DFT results

formula & space group & theory & result \\
\hline
GeO$_4$Si & I4$_1$/amd & r²SCAN & cell volume V 221.5 Å³; number of atoms in the cell 24 \\
Mg$_2$S$_5$Zn$_3$ & R3m & HSE & conventional cell volume (hexagonal axes) 630.9 Å³; number of formula units Z 3 \\
B$_4$Li$_4$Ta & P$\bar{3}$m1 & r²SCAN & unit cell volume (Z = 1) 116.4 Å³ \\
HfMnO$_4$ & P2$_1$/c & MACE-MPA-0 (machine-learned potential) & unit-cell volume (12 atoms) 135.4 Å³; volume per atom 11.29 Å³ \\
Nb6PtAg & Pm-3 & r²SCAN & volume of the conventional unit cell 140.2 Å³; number of atoms in the cell 8; volume per atom 17.53 Å³ \\
Pt$_2$Si$_6$Ti & P$\bar{3}$m1 & PET-OMat-S (machine-learned potential) & conventional cell volume 147.5 Å³; number of atoms in the cell 9 \\
As$_2$Cs$_2$Ga$_2$O$_7$ & Imm2 & r²SCAN & cell volume V (26 atoms) 511.2 Å³ \\
CoIrPt$_6$ & I4/mmm & r²SCAN & unit cell volume 235.5 Å³; number of atoms in the cell 16 \\